First-principles data

Crystal, Space group, Case, Method, Result, lab value
hexagonal PbTe, P6_3/mmc, -, r²SCAN, length of lattice vector a 4.543 angstrom; unit-cell parameter c 7.929 angstrom; mass per unit volume 7.845 g/cm3; average nearest-neighbor distance 3.288 angstrom; mean Pb–neighbor distance (6 nearest neighbors) 3.288 angstrom, PbTe (Fm-3m): density = 8.16 g/cm³ (300 K)
tetragonal Ga2Ir3Mg(001) slab, P4/mmm, half a layer of Ir termination above Ga, r²SCAN, mean in-plane tensile surface stress 1.3 N/m, -